DFT results

KAcPdO3 (C2/m) was studied in r2SCAN, where its average volume per atom equals 16.8 Å³/atom. Within SevenNet-l3i5 (machine-learned potential), HfAsP (P4/nmm) is found to have an average volume per atom of 17.1 Å³/atom. Within r2SCAN+D3(BJ), Li2HfBr6 (P-31m) is found to have an average volume per atom of 26.6 Å³/atom. Within r2SCAN+U, CrRhO4 (I41md) is found to have a plasma frequency ωp of 2.02 eV, a r.m.s. Fermi speed of 3.19 ×10⁵ m/s, an interconnect figure of merit ρλ of 39.6 ×10⁻¹⁶ Ω m², a minimum unscreened plasma frequency of 1.94 eV, a plasma frequency along the direction where it is highest of 2.05 eV and a figure of merit ρλ along the optimal transport axis of 39.1 ×10⁻¹⁶ Ω m².